Computed values

## eta2-CuAl (space group C2/m)
r2SCAN meta-GGA results
crystal density: 5.28 g cm⁻³
atomization energy per atom: 3.94 eV/atom
total density of states (TDOS) at E_F: 0.185 per eV per atom
experiment: density = 5.31 g/cm³ (η)

## Sr2CaTl (space group I-4, No. 82)
r²SCAN+rVV10 results
crystal density: 4.33 g cm⁻³
atomization energy per atom: 2.38 eV/atom

## Li3Cu2SbO6 (space group C2/c, No. 15)
r2SCAN meta-GGA results
crystal density: 5.07 g cm⁻³
energy relative to the most stable decomposition products: 35 meV/atom
atomization energy per atom: 4.23 eV/atom

## iridium disulphide (IrS2) (space group P42/mnm, No. 136)
r2SCAN meta-GGA results
crystal density: 8.033 g cm⁻³
average nearest-neighbor distance: 2.332 Å
a: 5.355 Å
unit-cell parameter c: 3.695 Å
S-site bond length averaged over the 3 nearest neighbours: 2.345 Å
experiment: IrS2 (orthorhombic, Pnma): density = 8.43 g/cm³